DFT results

With r2SCAN, we obtain for Sn12Au6Ge [R-3] a resistivity times mean free path along worst axis of 26.0 ×10⁻¹⁶ Ω m². Calculations on NiCeSb2 [P21/m] with r2SCAN yield a resistivity times mean free path along worst axis of 53.1 ×10⁻¹⁶ Ω m². Calculations on Ga9Au2Ca3 [Immm] with r2SCAN yield a resistivity times mean free path along worst axis of 34.5 ×10⁻¹⁶ Ω m². Calculations on Fe14CrSi [Cmmm] with r2SCAN yield a resistivity times mean free path along worst axis of 16.0 ×10⁻¹⁶ Ω m² and a spin polarisation of current of 59 %.